We ran r2SCAN + SOC on LaYO₂Te (I4mm) and found that its ratio of a-axis electrical conductivity to relaxation time at 900 K without doping is 0.00022 ×10¹⁸ per Ω m s and its intrinsic electrical conductivity in the c direction divided by the relaxation time at 900 K is 1.7e-05 ×10¹⁸ per Ω m s.
We ran r2SCAN on La₂MnPd₄As₃ (P-4m2) and found that its intraband plasma frequency is 2.15 eV, its √⟨v_F²⟩ is 2.80 ×10⁵ m/s, its λ × ρ_0 is 32.4 ×10⁻¹⁶ Ω m², its minimum unscreened plasma frequency is 1.96 eV, its plasma frequency along the direction where it is highest is 2.24 eV and its ρ × λ (best axis) is 30.8 ×10⁻¹⁶ Ω m².